First-principles data

Formula	Symmetry	Method	Density of states at the Fermi energy [per eV per atom]
TiV2Pd9	P4/mmm	DFT-r2SCAN	0.55
PrCr2Si2C	P4/mmm	DFT-r2SCAN	0.43